Calculations on a film of hexagonal Na₃As (0001) on trigonal MgBe₂N₂ (0001) with r2SCAN+rVV10 yield an ideal work of separation (W_sep) of 0.376 J m-2, a shortest distance across the interface of 2.63 Å and an interface dipole of -0.377 eV. Calculations on Sr₂ZrSnO₆ (P2₁/c, #14) with hybrid DFT (HSE06) yield a theoretical minimum direct band gap of 6.064 eV. Calculations on Ni₅RuPt₄ (P4/mmm, #123) with DFT (r2SCAN) yield an EFG asymmetry parameter η at the Ru site of 0.00. Calculations on a film of cubic ScAl₃ (111) on rhombohedral Bi₂GeTe₄ (0001) with r2SCAN+rVV10 (remark: this method failed a lab check: work of separation) yield an ideal work of separation (W_sep) of 0.642 J m-2. Calculations on L12 Fe₃Ga (Pm3̄m, #221) with r2SCAN, with independent particles yield a k (film, λ = 365 nm) of 2.70 and a refractive index n of the film at 365 nm of 1.74. Calculations on the interface of β-(Al₀.₃₇₅Ga₀.₆₂₅)₂O₃ with β-AlGaO₃ on a (001) β-AlGaO₃ substrate with a dielectric-dependent hybrid + SOC yield a conduction band step from β-(Al0.375Ga0.625)2O3 to β-AlGaO3 of 0.281 eV, a theoretical E_g(β-(Al0.375Ga0.625)2O3) of 5.994 eV and a theoretical E_g(β-AlGaO₃) of 6.349 eV. With r2SCAN+U+rVV10, we obtain for Tl₅CrBr₈ (Cmmm, #65) an antiferromagnetic-to-paramagnetic transition temperature of 3.0 K, a mean-field ordering temperature of 4.2 K, a paramagnetic Curie–Weiss temperature of -4.2 K and a magnon bandwidth of 0.72 meV. Calculations on CaAg₂Bi₂ (P4/nmm, #129) with r2SCAN+rVV10 yield a theoretical bandgap of 0.0 eV. With hybrid DFT (HSE06), we obtain for Al₂GaAsP₂ (I4̄m2, #119) a cell parameter a of 3.917 Å, a lattice parameter c of 16.63 Å, a D_calc of 3.391 g/cm3, an average nearest-neighbor distance of 2.389 Å and an average bond length from Al to its 4 closest atoms of 2.408 Å. Calculations on a vacancy on the potassium sublattice in K₂Zr(BO₃)₂ (R3̄m, #166) (under the most favorable growth conditions for the defect) with r2SCAN with HSE06 band edges (remark: further charges may be stable) yield a formation energy with the Fermi level at midgap of -0.16 eV. Calculations on Sr₂Ni₅Cu₅ (Pmmm, #47) with DFT (r2SCAN) yield a volume per atom of 15 Å³ per atom. Calculations on Sn₄AsSe₃ (I4/mmm, #139) with r2SCAN+rVV10 yield an EFG V_zz (As) of -4.51 ×10²¹ V/m², an EFG asymmetry parameter η at the As site of 0.00, a modulus of the arsenic nuclear quadrupole coupling e²Qq/h of 33.9 MHz and a highest nuclear quadrupole resonance frequency of arsenic of 16.9 MHz. Calculations on La₄CuN₂ (Cmcm, #63) with DFT (r2SCAN) yield a mean net atomic charge of La from Bader analysis of 1.30 e, a mean net atomic charge of Cu from Bader analysis of -1.58 e and a mean net atomic charge of N from Bader analysis of -1.81 e. Calculations on the (110) surface plane of Fe₂CrSi (Fm3̄m, #225) (Fe₂CrSi termination above Fe₂CrSi) with DFT (r2SCAN) yield an azimuthally averaged tensile surface stress of 0.8 N/m. With r2SCAN+rVV10, we obtain for Sr6IrPt (Amm2) a volume per atom of 37 Å³ per atom. With r2SCAN+rVV10, we obtain for amorphous Ge25Se48Te27 (remark: a learned potential made the glass) a material density of 4.56 g/cm3. Calculations on beta-silicon nitride (P6₃/m, #176) with hybrid DFT (HSE06) yield a theoretical bandgap of 5.8 eV. Experiment gives Si3N4 (amorphous) a band gap of 5.0 eV (stoichiometric). Calculations on NaPr₂(SO₄)₂F₃ (C2/c, #15) (at T = 300 K) with DFT (r2SCAN) yield a phonon frequency at which cumulative κ_lat reaches 50% of the total of 56 cm⁻¹ and a phonon frequency at which cumulative κ_lat reaches 90% of the total of 164 cm⁻¹. With DD-RSH-CAM, we obtain for a neutral Li interstitial in CaMg6ZnO8 (P4/mmm) (32-atom cell) (remark: doubtful) a total spin magnetic moment of the cell of 0.500 Bohr magnetons and a maximum site-projected spin moment of 0.181 Bohr magnetons. Calculations on ordered YGa₄.₅Al₀.₅ (P4/mmm, #123) with DFT (r2SCAN) yield a σ_abs/V for a small spherical nanoparticle in water at λ = 400–700 nm of 6.6 μm²/μm³ and a σ_abs/V for a small spherical nanoparticle in water at λ = 700–1350 nm of 1.9 μm²/μm³. With vdW-DF-cx, we obtain for Mg₂IrPtCu₄ (I4/mmm, #139) a mean density of states in a window of roughly ±0.2 eV centred on E_F of 0.320 states/eV per atom. Calculations on Ba₂PrPaS₆ (P2₁/c, #14) with r2SCAN+rVV10 shifted to the HSE06 gap yield a n(589 nm) nearly ⊥ bc of 2.51, a RI at 589 nm (3° from the c axis) of 2.52 and a refractive index n_b at 589 nm of 2.53. Calculations on Ta₂V (I4/mmm, #139) with DFT (r2SCAN) yield a bulk modulus K of 197 GPa. With r2SCAN+U+rVV10, we obtain for AgCoF₆ (P1̄, #2) (at T = 300 K) a κ_L along a in a single 100 nm grain of 3.7 W/(m K), a κ_L ∥ b (within one 100 nm grain) of 2.4 W/(m K) and an intragranular κ_lat along the c axis (grain size 100 nm) of 4.6 W/(m K).